First-principles data

Within a thermal average over PBEsol's bands (fitted to HSE06's), rubidium niobate in P4mm is found to have a valence-band conductivity effective mass based on HSE06 bands of 1.534 m_e.

Mg4IrZn2 in R-3m was studied in DFT (r2SCAN), where its intraband plasma frequency equals 5.01 eV, its root-mean-square Fermi velocity equals 8.52 ×10⁵ m/s, its product of electrical resistivity ρ and carrier mean free path λ equals 17.1 ×10⁻¹⁶ Ω m², its min. plasma freq. equals 3.61 eV, its largest principal value of ωp equals 5.59 eV and its ρλ product along the best axis equals 13.8 ×10⁻¹⁶ Ω m².

Within hybrid DFT (HSE06), the Cd3BeSe4(110) surface in P-43m (terminated by CdBeSe2 over Se, from the bulk band edges) is found to have a surface electron affinity χ of 4.3 eV.

Within r²SCAN with HSE06 band edges, F incorporated on the O sublattice (FO) in CaAs2O6 in P-31m (in the growth that favours it most) (remark: further charges may be stable) is found to have a defect formation energy ΔHD,q (q = +1, EF = EV) of -2.27 eV, a defect formation energy ΔHD,q (q = 0, EF = EV) of 2.21 eV and a defect formation energy ΔHD,q (q = -1, EF = EV) of 6.69 eV.

Ru3Pt2Ni in P4/mmm (-0.75% biaxial strain in the (100) plane) was studied in MACE-MPA-0 (machine-learned potential), where its lowest optical phonon frequency at Γ (imaginary shown as negative) equals 86.96 cm-1.

C14H8Mn2MoN12 in P-1 was studied in r²SCAN+rVV10, where its calculated energy gap equals 2.1 eV.

Within DFT (r2SCAN), Sc2Ir5Ge in Pbam is found to have a mean atomic volume of 15 Å³ per atom.

Conduction electrons in Ba4O3 in P-43m was studied in r²SCAN + SOC (remark: The undoped crystal's own electrons and holes change the coefficient by 10 μV/K or more up to 10¹⁸ per cm³ at 300 K, up to 10¹⁹ at 600 K and up to 10²⁰ at 900 K, and the second set's often at heavier doping and lower temperature too. Those values hang on the gap, and on giving electrons and holes the same relaxation time. r2SCAN usually makes a gap too narrow. HSE06 gives these bands a gap of 0.46 eV), where its S at carrier concentration 1e+18 cm⁻³ and T = 300 K equals -561 μV/K, its S at carrier concentration 1e+19 cm⁻³ and T = 300 K equals -374 μV/K, its S at carrier concentration 1e+20 cm⁻³ and T = 300 K equals -182 μV/K and its S at carrier concentration 1e+21 cm⁻³ and T = 300 K equals -42 μV/K.